Simulation summary

With r²SCAN, we obtain for Ni9GaSn2 (P4/mmm) an orbital-resolved DOS at EF for Ni 3d (eV⁻¹ per Ni atom) of 0.58, an orbital-resolved DOS at EF for Ga 4s (eV⁻¹ per Ga atom) of 0.047, an orbital-resolved DOS at EF for Ga 4p (eV⁻¹ per Ga atom) of 0.12, an orbital-resolved DOS at EF for Sn 5s (eV⁻¹ per Sn atom) of 0.076 and an orbital-resolved DOS at EF for Sn 5p (eV⁻¹ per Sn atom) of 0.11. Calculations on Sc10In3Bi3 (P-62m) with r²SCAN yield an orbital-resolved DOS at EF for Sc 3d (eV⁻¹ per Sc atom) of 0.65, an orbital-resolved DOS at EF for In 5s (eV⁻¹ per In atom) of 0.004, an orbital-resolved DOS at EF for In 5p (eV⁻¹ per In atom) of 0.14, an orbital-resolved DOS at EF for Bi 6s (eV⁻¹ per Bi atom) of 0.006 and an orbital-resolved DOS at EF for Bi 6p (eV⁻¹ per Bi atom) of 0.047. With r²SCAN, we obtain for NiPt2Cu5 (Pbam, orthorhombic) an orbital-resolved DOS at EF for Ni 3d (eV⁻¹ per Ni atom) of 1.19, an orbital-resolved DOS at EF for Pt 5d (eV⁻¹ per Pt atom) of 0.30 and an orbital-resolved DOS at EF for Cu 3d (eV⁻¹ per Cu atom) of 0.18. With r²SCAN, we obtain for Y3AgGa (Cmcm, orthorhombic) an orbital-resolved DOS at EF for Y 4d (eV⁻¹ per Y atom) of 0.80, an orbital-resolved DOS at EF for Ag 4d (eV⁻¹ per Ag atom) of 0.087, an orbital-resolved DOS at EF for Ga 4s (eV⁻¹ per Ga atom) of 0.023 and an orbital-resolved DOS at EF for Ga 4p (eV⁻¹ per Ga atom) of 0.30. With r²SCAN, we obtain for Sr2Ag2Zn (C2/m, monoclinic) an orbital-resolved DOS at EF for Sr 4d (eV⁻¹ per Sr atom) of 0.58, an orbital-resolved DOS at EF for Ag 4d (eV⁻¹ per Ag atom) of 0.026 and an orbital-resolved DOS at EF for Zn 3d (eV⁻¹ per Zn atom) of 0.004. Calculations on Ba2Pd2In (C2/c, monoclinic) with r²SCAN yield an orbital-resolved DOS at EF for Ba 5d (eV⁻¹ per Ba atom) of 0.31, an orbital-resolved DOS at EF for Pd 4d (eV⁻¹ per Pd atom) of 0.13, an orbital-resolved DOS at EF for In 5s (eV⁻¹ per In atom) of 0.028 and an orbital-resolved DOS at EF for In 5p (eV⁻¹ per In atom) of 0.46. Calculations on CrMn2 (P63/mmc, hexagonal) with r²SCAN yield an orbital-resolved DOS at EF for Cr 3d (eV⁻¹ per Cr atom) of 0.60 and an orbital-resolved DOS at EF for Mn 3d (eV⁻¹ per Mn atom) of 0.45. Calculations on Ti2PdZn3 (Cmmm, orthorhombic) with r²SCAN yield an orbital-resolved DOS at EF for Ti 3d (eV⁻¹ per Ti atom) of 0.83, an orbital-resolved DOS at EF for Pd 4d (eV⁻¹ per Pd atom) of 0.18 and an orbital-resolved DOS at EF for Zn 3d (eV⁻¹ per Zn atom) of 0.011. With r²SCAN, we obtain for Sc2Co3Ge5 (C2/c, monoclinic) an orbital-resolved DOS at EF for Sc 3d (eV⁻¹ per Sc atom) of 0.45, an orbital-resolved DOS at EF for Co 3d (eV⁻¹ per Co atom) of 0.54, an orbital-resolved DOS at EF for Ge 4s (eV⁻¹ per Ge atom) of 0.017 and an orbital-resolved DOS at EF for Ge 4p (eV⁻¹ per Ge atom) of 0.15. Calculations on CaCuMg6O8 (P4/mmm) with r²SCAN+U yield an orbital-resolved DOS at EF for Ca 3d (eV⁻¹ per Ca atom) of 0.002, an orbital-resolved DOS at EF for Cu 3d (eV⁻¹ per Cu atom) of 0.38 and an orbital-resolved DOS at EF for O 2p (eV⁻¹ per O atom) of 0.029. Calculations on Sc8IrIn2 (Immm, orthorhombic) with r²SCAN yield an orbital-resolved DOS at EF for Sc 3d (eV⁻¹ per Sc atom) of 0.77, an orbital-resolved DOS at EF for Ir 5d (eV⁻¹ per Ir atom) of 0.11, an orbital-resolved DOS at EF for In 5s (eV⁻¹ per In atom) of 0.009 and an orbital-resolved DOS at EF for In 5p (eV⁻¹ per In atom) of 0.15. With r²SCAN, we obtain for Mg2InGa2 (P4/mbm, tetragonal) an orbital-resolved DOS at EF for In 5s (eV⁻¹ per In atom) of 0.12, an orbital-resolved DOS at EF for In 5p (eV⁻¹ per In atom) of 0.35, an orbital-resolved DOS at EF for Ga 4s (eV⁻¹ per Ga atom) of 0.097 and an orbital-resolved DOS at EF for Ga 4p (eV⁻¹ per Ga atom) of 0.40. With r²SCAN, we obtain for YAuGa3 (I-4m2) an orbital-resolved DOS at EF for Y 4d (eV⁻¹ per Y atom) of 0.36, an orbital-resolved DOS at EF for Au 5d (eV⁻¹ per Au atom) of 0.057, an orbital-resolved DOS at EF for Ga 4s (eV⁻¹ per Ga atom) of 0.015 and an orbital-resolved DOS at EF for Ga 4p (eV⁻¹ per Ga atom) of 0.12. With r²SCAN, we obtain for Ce4ON3 (Cmmm) an orbital-resolved DOS at EF for Ce 5d (eV⁻¹ per Ce atom) of 0.26, an orbital-resolved DOS at EF for Ce 4f (eV⁻¹ per Ce atom) of 0.76, an orbital-resolved DOS at EF for O 2p (eV⁻¹ per O atom) of 0.016 and an orbital-resolved DOS at EF for N 2p (eV⁻¹ per N atom) of 0.026. Calculations on MnTeS (P3m1, trigonal) with r²SCAN+rVV10 yield an orbital-resolved DOS at EF for Mn 3d (eV⁻¹ per Mn atom) of 0.26, an orbital-resolved DOS at EF for Te 5s (eV⁻¹ per Te atom) of 0.008, an orbital-resolved DOS at EF for Te 5p (eV⁻¹ per Te atom) of 0.39 and an orbital-resolved DOS at EF for S 3p (eV⁻¹ per S atom) of 0.38. With r²SCAN, we obtain for NdNi2As2 (I4/mmm) an orbital-resolved DOS at EF for Nd 5d (eV⁻¹ per Nd atom) of 0.38, an orbital-resolved DOS at EF for Ni 3d (eV⁻¹ per Ni atom) of 0.44, an orbital-resolved DOS at EF for As 4s (eV⁻¹ per As atom) of 0.027 and an orbital-resolved DOS at EF for As 4p (eV⁻¹ per As atom) of 0.21.